Calculated properties

- SrTcN3 (space group C2/c): r²SCAN, averaged at 300 K, over all directions ⟨m_h*⟩ 4.16 m0
- V6Mo5Co (space group Immm): r²SCAN ⟨q_Bader⟩(V) 0.70 e, ⟨q_Bader⟩(Mo) -0.65 e, ⟨q_Bader⟩(Co) -0.94 e
- BaCa7Mg5 (space group Imm2): r²SCAN density of states at the Fermi energy 0.92 per eV per atom
- WC (space group P4/nmm): BEEF-vdW reflectance at 589 nm 63.53 %, index of refraction at 589 nm 2.162, imaginary part of the refractive index at 589 nm 3.703, index of refraction at 193 nm 2.610, imaginary part of the refractive index at 193 nm 2.305
- C17H14Cu2I2NP (space group P-1): r²SCAN+rVV10 G 4.0 GPa, modulus of elasticity in tension 10.6 GPa, negative ratio of transverse to axial strain 0.33, ρ_calc 2.39 g/cm³, incompressibility K 9.4 GPa, universal anisotropy index A^U 1.8
- Ca3Mg3In2Ga(11-21) surface (space group P-62m), top layer 2 In, then 2 Ca and, on the other side, top layer Mg, then Ga: r²SCAN surface energy averaged over both terminations 0.78 J/m^2, mean tensile surface stress τ (in-plane average) 0.2 N/m
- MnPd14Bi (space group P4/mmm): r²SCAN net magnetic moment μ 0.39 μB per atom
- La8Ir5Pt (space group I-4): r²SCAN second-order elastic constant C16 -0.7 GPa